## Al2AgIr2MnTi2 (P-4m2)
DFT-r2SCAN results
energy above hull: 63 meV/atom
cohesive energy: 5.28 eV/atom
states at Fermi level: 0.28 per eV per atom
unenhanced Sommerfeld coefficient: 5.20 mJ/(mol K²)
density: 10.19 g/cm³
formation energy with spin-orbit coupling: -0.666 eV/atom

## AuBa6P2N (P21/c)
r2SCAN+rVV10 results
energy above hull: 79 meV/atom
cohesive energy: 3.80 eV/atom
states at Fermi level: 0.18 per eV per atom
unenhanced Sommerfeld coefficient: 4.3 mJ/(mol K²)
density: 5.36 g/cm³
formation energy with spin-orbit coupling: -0.894 eV/atom

## Ni3Sb2Te2 (C2/m)
DFT-r2SCAN results
energy above hull: 61 meV/atom
cohesive energy: 3.58 eV/atom
states at Fermi level: 0.55 per eV per atom
unenhanced Sommerfeld coefficient: 9.10 mJ/(mol K²)
density: 8.14 g/cm³
formation energy with spin-orbit coupling: -0.202 eV/atom

## Ga2In3Ba3 (P63/mmc)
DFT-r2SCAN results
energy above hull: 69 meV/atom
cohesive energy: 2.91 eV/atom
states at Fermi level: 0.46 per eV per atom
unenhanced Sommerfeld coefficient: 8.72 mJ/(mol K²)
density: 5.88 g/cm³

## NiV3C (P21/m)
DFT-r2SCAN results
energy above hull: 118 meV/atom
cohesive energy: 5.57 eV/atom
states at Fermi level: 0.77 per eV per atom
unenhanced Sommerfeld coefficient: 9.10 mJ/(mol K²)
density: 6.56 g/cm³

## Ag3Cu2Sc3 (P-62m)
DFT-r2SCAN results
energy above hull: 48 meV/atom
cohesive energy: 3.79 eV/atom
states at Fermi level: 0.54 per eV per atom
unenhanced Sommerfeld coefficient: 10.16 mJ/(mol K²)
density: 6.76 g/cm³

## RuFeTi2 (Fm-3m)
DFT-r2SCAN results
energy above hull: 21 meV/atom
cohesive energy: 5.60 eV/atom
states at Fermi level: 0.21 per eV per atom
unenhanced Sommerfeld coefficient: 2.00 mJ/(mol K²)
density: 7.71 g/cm³

## Au2BaSbSe4 (I222)
r2SCAN+rVV10 results
energy above hull: 120 meV/atom
cohesive energy: 3.57 eV/atom
states at Fermi level: 0.32 per eV per atom
unenhanced Sommerfeld coefficient: 6.08 mJ/(mol K²)
density: 6.92 g/cm³
formation energy with spin-orbit coupling: -0.622 eV/atom

## Ga4Cu3Y (P4/mmm)
DFT-r2SCAN results
energy above hull: 77 meV/atom
cohesive energy: 3.71 eV/atom
states at Fermi level: 0.37 per eV per atom
unenhanced Sommerfeld coefficient: 6.88 mJ/(mol K²)
density: 7.07 g/cm³

## AuAg5 (Amm2)
DFT-r2SCAN results
energy above hull: 14 meV/atom
cohesive energy: 2.99 eV/atom
states at Fermi level: 0.28 per eV per atom
unenhanced Sommerfeld coefficient: 3.90 mJ/(mol K²)
density: 11.74 g/cm³
formation energy with spin-orbit coupling: -0.027 eV/atom

## Fe2Y2O7 (Fd-3m)
DFT-r2SCAN results
energy above hull: 0.0 meV/atom
cohesive energy: 5.98 eV/atom
states at Fermi level: 0.16 per eV per atom
unenhanced Sommerfeld coefficient: 4.3 mJ/(mol K²)
density: 5.37 g/cm³

## Ca2Sr9Ba (P4/mmm)
DFT-r2SCAN results
energy above hull: 25 meV/atom
cohesive energy: 1.85 eV/atom
states at Fermi level: 0.78 per eV per atom
unenhanced Sommerfeld coefficient: 22.2 mJ/(mol K²)
density: 2.50 g/cm³

## In4RhY5 (P4/mmm)
DFT-r2SCAN results
energy above hull: 44 meV/atom
cohesive energy: 4.23 eV/atom
states at Fermi level: 0.45 per eV per atom
unenhanced Sommerfeld coefficient: 10.7 mJ/(mol K²)
density: 6.64 g/cm³

## NiCr5S8 (P-1)
DFT-r2SCAN results
energy above hull: 13 meV/atom
cohesive energy: 4.22 eV/atom
states at Fermi level: 0.21 per eV per atom
unenhanced Sommerfeld coefficient: 7.1 mJ/(mol K²)
density: 4.09 g/cm³

## Y3Mg3Ir2Au (P-62m)
DFT-r2SCAN results
energy above hull: 8 meV/atom
cohesive energy: 4.62 eV/atom
states at Fermi level: 0.61 per eV per atom
unenhanced Sommerfeld coefficient: 12.87 mJ/(mol K²)
density: 8.06 g/cm³
formation energy with spin-orbit coupling: -0.713 eV/atom

## Bi3Pd4Ca2 (Cmce)
DFT-r2SCAN results
energy above hull: 48 meV/atom
cohesive energy: 3.63 eV/atom
states at Fermi level: 0.34 per eV per atom
unenhanced Sommerfeld coefficient: 7.20 mJ/(mol K²)
density: 9.23 g/cm³
formation energy with spin-orbit coupling: -0.546 eV/atom

## Mn2Er (P63/mmc)
DFT-r2SCAN results
energy above hull: 11 meV/atom
states at Fermi level: 0.75 per eV per atom
unenhanced Sommerfeld coefficient: 5.28 mJ/(mol K²)
density: 7.89 g/cm³
net moment without 4f moments: 0.00 μB per formula unit
measured: density = 8.83 g/cm³ (MgZn2 type, X-ray density, X-ray powder diffraction)

## MgTi5Pt6 (Immm)
DFT-r2SCAN results
energy above hull: 42 meV/atom
cohesive energy: 5.89 eV/atom
states at Fermi level: 0.64 per eV per atom
unenhanced Sommerfeld coefficient: 18.2 mJ/(mol K²)
density: 12.87 g/cm³
formation energy with spin-orbit coupling: -0.938 eV/atom

## ScHf3Zr3N8 (R-3m)
DFT-r2SCAN results
energy above hull: 41 meV/atom
cohesive energy: 7.15 eV/atom
states at Fermi level: 0.13 per eV per atom
unenhanced Sommerfeld coefficient: 4.5 mJ/(mol K²)
density: 8.73 g/cm³
formation energy with spin-orbit coupling: -1.913 eV/atom

## Ag3GeF8 (C222)
DFT-r2SCAN results
energy above hull: 61 meV/atom
cohesive energy: 3.44 eV/atom
states at Fermi level: 0.44 per eV per atom
unenhanced Sommerfeld coefficient: 12.4 mJ/(mol K²)
density: 4.52 g/cm³

## ScTaRu2 (Pmma)
DFT-r2SCAN results
energy above hull: 23 meV/atom
cohesive energy: 6.80 eV/atom
states at Fermi level: 0.22 per eV per atom
unenhanced Sommerfeld coefficient: 2.08 mJ/(mol K²)
density: 11.1 g/cm³
formation energy with spin-orbit coupling: -0.661 eV/atom

## Rh3ZrSi2 (C2/m)
DFT-r2SCAN results
energy above hull: 54 meV/atom
cohesive energy: 6.20 eV/atom
states at Fermi level: 0.48 per eV per atom
unenhanced Sommerfeld coefficient: 6.84 mJ/(mol K²)
density: 8.37 g/cm³

## PtPdNbTa (P4mm)
DFT-r2SCAN results
energy above hull: 58 meV/atom
cohesive energy: 6.54 eV/atom
states at Fermi level: 0.55 per eV per atom
unenhanced Sommerfeld coefficient: 5.16 mJ/(mol K²)
density: 14.37 g/cm³
formation energy with spin-orbit coupling: -0.491 eV/atom

## Mo8W3Ta (Immm)
DFT-r2SCAN results
energy above hull: 3 meV/atom
cohesive energy: 6.46 eV/atom
states at Fermi level: 0.47 per eV per atom
unenhanced Sommerfeld coefficient: 13.3 mJ/(mol K²)
density: 13.08 g/cm³
formation energy with spin-orbit coupling: -0.047 eV/atom